DFT results

r²SCAN gives the (110) α-VIr surface (V termination above Ir) a tensile surface stress averaged over directions of 3.7 N/m.

rev-vdW-DF2 gives tetradymite (Bi$_{2}$Te$_{2}$S) (space group R$\bar{3}$m, no. 166) (+3.6% shear strain between [11-20] and [0001]) (remark: without LO-TO splitting) a highest zone-center phonon of 192 cm⁻¹.

r²SCAN gives Fr2 Ge2 O7 Pb2 (space group P$\bar{3}$m1, no. 164) an electrons per atom (filled shells, Ge 4p) of 1.0, a band centre from the valence band top (filled shells, Ge 4p) of -3.54 eV, an electrons per atom (filled shells, O 2p) of 5.1 and a band centre from the valence band top (filled shells, O 2p) of -1.79 eV.

r²SCAN gives Au1 Ga1 Pd2 (space group P4/mmm, no. 123) a permittivity at 633 nm (ε1) of -11 and a permittivity at 633 nm (ε2) of 30.

r²SCAN gives Ge1 Sb2 Sc5 (space group Pnma, no. 62) a states at the Fermi level per eV per atom of its element (Sc 3d) of 1.08, a states at the Fermi level per eV per atom of its element (Ge 4s) of 0.007, a states at the Fermi level per eV per atom of its element (Ge 4p) of 0.091, a states at the Fermi level per eV per atom of its element (Sb 5s) of 0.004 and a states at the Fermi level per eV per atom of its element (Sb 5p) of 0.065.

r²SCAN gives Co4 Sc5 Zr1 (space group P4/mmm, no. 123) a log moment slope with log volume of 1.57 and a hydrostatic bulk modulus of 90.1 GPa.

r²SCAN gives CuNiSbS4 (space group Imma) a largest spin moment within a sphere of 1.35 μB and a best other order less best altermagnet of -31 meV per magnetic atom.

r²SCAN+rVV10 predicts that Br8 Ca1 Tl2 (space group C2/m, no. 12) has a formation energy of -1.0 eV per atom.

r²SCAN gives Ge1 Ir1 Sr1 (space group P$\bar{6}$m2, no. 187) an absorption of a small sphere in water (400 to 700 nm) of 17 μm²/μm³ and an absorption of a small sphere in water (700 to 1350 nm) of 6.4 μm²/μm³.

r²SCAN predicts that B4 S7 Sr1 (space group Pmn2$_{1}$, no. 31) has an electrons per atom (filled shells, B 2p) of 2.3, an electrons per atom (filled shells, S 3p) of 4.4 and a band centre from the valence band top (filled shells, S 3p) of -3.12 eV.

r²SCAN gives the (110) La2 O7 Ti2 surface (space group C2/m, no. 12) (11.6 Å film) a theoretical smallest direct gap of 4.493 eV. In the lab, bulk La2 O7 Ti2 (monoclinic perovskite, P21) shows a band gap of 3.8 eV.

MACE-MPA-0 (machine-learned potential) predicts that $\mathrm{Si_{In}}$ in B2 Ca1 In1 O6 (space group R$\bar{3}$, no. 148) (1 in 4) has a substitution energy of -4.5 eV.